| Compound | Symmetry | Theory | Remark | Result |
|---|---|---|---|---|
| FeMn2O6 | Cmce, orthorhombic | PBE+D3(BJ) | not the ground state | conventional cell volume (Z = 4) 391.6 Å³ |
| Na2Co2B12O21 | C2/c | r2SCAN+U | - | cell volume (Z = 4) 1477 Å³; volume per atom 9.980 Å³ |
| Nb2TiCN2 | P3m1, trigonal | r2SCAN | - | conventional cell volume 64.64 Å³; number of formula units Z 1 |
| Sn2As3O10 | Cm, monoclinic | PBEsol | - | unit-cell volume 415.2 Å³; number of formula units Z 2 |
| CaRh2O4 | Fd-3m | PET-OMat-S+D3(BJ) (machine-learned potential) | - | volume of the conventional unit cell 702.9 Å³; number of atoms in the cell 56 |
| Al4RuIr5Ta2 | I4/mmm, tetragonal | HISS | - | unit cell volume 333.2 Å³; number of formula units Z 2; volume per atom 13.88 Å³ |
| Heusler SnPd2Hf | Fm-3m, cubic | HSE06 | - | unit-cell volume 282.3 Å³; number of formula units Z 4; volume per atom 17.64 Å³ |
| Ba2BiO3I | R3 | r2SCANh | - | unit-cell volume (hexagonal axes) 656.7 Å³; number of atoms in the cell 21; volume per atom 31.27 Å³ |